Calculations on TaOF3 [Cmcm] with r2SCAN yield a net spin moment of 0.00 μB/atom. With r2SCAN+rVV10, we obtain for NaCaBi [F-43m] a net spin moment of 0.00 μB/atom. With r2SCAN+D4, we obtain for PSCl [Cm, no. 8] a net spin moment of 0.00 μB/atom. With PBEsol, we obtain for Li2CaSnS4 [Pmn21] a net spin moment of 0.00 μB/atom. With r2SCAN, we obtain for CrThN$_{3}$ [P4mm, no. 99] a net spin moment of 0.00 μB/atom. With r2SCAN, we obtain for KNaAu$_{2}$S$_{4}$ [P4/mnc, no. 128] a net spin moment of 0.00 μB/atom. Calculations on CaInSnH [P3m1, no. 156] with r2SCAN+rVV10 yield a net spin moment of 0.00 μB/atom. With r2SCAN, we obtain for Y$_{2}$CBi [P6$_{3}$/mmc, no. 194] a net spin moment of 0.00 μB/atom. With r2SCAN+rVV10, we obtain for TlAuTe [P6$_{3}$/mmc, no. 194] a net spin moment of 0.00 μB/atom. Calculations on Ga$_{3}$AsS$_{3}$ [Amm2, no. 38] with r2SCAN yield a net spin moment of 0.00 μB/atom. With r2SCAN+U, we obtain for Co$_{2}$OF$_{3}$ [Imma, no. 74] a net spin moment of 0.17 μB/atom. Calculations on AlHfTaO$_{6}$ [C2/m, no. 12] with PBE yield a net spin moment of 0.00 μB/atom. Calculations on Ni$_{2}$FeSe$_{4}$ [C2/m, no. 12] with r2SCAN+rVV10 yield a net spin moment of 0.25 μB/atom. Calculations on ZrMoPd$_{6}$ [P6$_{3}$/mmc, no. 194] with r2SCAN yield a net spin moment of 0.29 μB/atom. With r2SCAN+rVV10, we obtain for VCl$_{3}$ [P6$_{3}$/mcm, no. 193] (remark: the magnetic order is undecided) a net spin moment of 0.00 μB/atom. Calculations on Cs2AgScCl6 [Fm-3m] with PBE yield a net spin moment of 0.00 μB/atom.